Computed values

compound; theory; remark; result
interface of Ga0.25Al0.75As with Ga0.8125In0.1875As on a (001) GaAs substrate; HSE06 with spin–orbit coupling; -; "band offset CBM(second layer) − CBM(first layer) -0.419 eV; band offset VBM(first layer) − VBM(second layer) -0.507 eV; theoretical energy gap of the first layer 1.96 eV; theoretical energy gap of the second layer 1.03 eV"
interface of Pb0.5Sr0.5SnO3 with KNbO3 on a (001) KNbO3 substrate; a dielectric-dependent hybrid with spin–orbit coupling; this method failed a lab check: barrier for electrons; band offset CBM(second layer) − CBM(first layer) -0.999 eV
interface of Zn0.875Mg0.125S0.9375Te0.0625 with AlP on a (110) AlP substrate; HSE06 with spin–orbit coupling; this method failed a lab check: barrier for electrons; band offset CBM(second layer) − CBM(first layer) -0.272 eV
interface of Ga0.6875Al0.3125N with Ga0.375Al0.625N on a (10−10) Ga0.375Al0.625N substrate; HSE06 with spin–orbit coupling; -; "band offset CBM(second layer) − CBM(first layer) 0.356 eV; theoretical energy gap of the first layer 4.012 eV; theoretical energy gap of the second layer 4.620 eV"
interface of Ge with In0.125Ga0.875As0.5625P0.4375 on a (110) Ge substrate; HSE06 with spin–orbit coupling; this method failed a lab check: barrier for electrons; band offset CBM(second layer) − CBM(first layer) 0.090 eV
SrSnO3/CaZr0.25Sn0.75O3 on SrSnO3(001); a dielectric-dependent hybrid with spin–orbit coupling; this method failed a lab check: barrier for electrons; band offset CBM(second layer) − CBM(first layer) 1.089 eV
interface of MgTe0.8125Se0.1875 with In0.125Al0.8125Ga0.0625Sb on a (110) MgTe0.8125Se0.1875 substrate; HSE06 with spin–orbit coupling; this method failed a lab check: barrier for electrons; band offset CBM(second layer) − CBM(first layer) -0.274 eV
interface of GaSb with Ga0.6875In0.3125Sb on a (001) GaSb substrate; HSE06 with spin–orbit coupling; -; "band offset CBM(second layer) − CBM(first layer) -0.116 eV; band offset VBM(first layer) − VBM(second layer) -0.122 eV; theoretical energy gap of the first layer 0.589 eV; theoretical energy gap of the second layer 0.351 eV"